Calculated properties

Sr2Fe3O5 (Immm), on the lattice of Sr2Cu3O5
functional: BEEF-vdW
calculated electronic band gap: 0.0 eV

LuCoC (P4/nmm)
functional: PBEsol+DMFT at 600 K with a fixed double counting
minimum of the magnetic-ion character at the VBM and at the CBM (DMFT, 0 if gapless or if the gap is set by a wide band): 0.00 %

Zr2Pd2Ag2InAl (P-4m2), neutral Ag vacancy, 32-atom cell, from the pure elements
functional: DFT (r2SCAN)
defect formation enthalpy ΔHf: 0.1 eV

Ca2TiO4 (I4/mmm), neutral O vacancy, O-rich
functional: DFT (r2SCAN)
defect formation enthalpy ΔHf: 4.3 eV

Mg3CdTe4 (P-4m2)
functional: r²SCAN+rVV10
upper limit of the phonon spectrum: 288 1/cm
frequency of the highest longitudinal optical (LO) mode at the Γ point: 288 1/cm
mean vibrational frequency: 146 1/cm
first-moment Debye temperature: 279 K
largest gap in the vibrational density of states (VDOS): 74 1/cm
vibrational zero-point energy: 27.1 meV/atom

In2Cu2Te3S (C2), Sn at the In position (SnIn), in the growth limit that most favours this defect
functional: r²SCAN+rVV10 with HSE06 band edges
energy of defect formation with the Fermi level at the gap centre: 0.53 eV

clinopyroxene MgCaGe2O6, free holes
functional: HSE06 + spin-orbit coupling
thermoelectric power at 900 K and a carrier density of 1e+18 cm⁻³: 774 μV K⁻¹
thermoelectric power at 900 K and a carrier density of 1e+19 cm⁻³: 576 μV K⁻¹
thermoelectric power at 900 K and a carrier density of 1e+20 cm⁻³: 378 μV K⁻¹
thermoelectric power at 900 K and a carrier density of 1e+21 cm⁻³: 179 μV K⁻¹

Cu7GaAl4 (P-1)
functional: DFT (r2SCAN)
stiffness matrix element C11: 228 GPa
stiffness matrix element C12: 86.6 GPa
stiffness matrix element C13: 90.3 GPa
stiffness matrix element C22: 245 GPa
stiffness matrix element C23: 76.7 GPa
stiffness matrix element C33: 262 GPa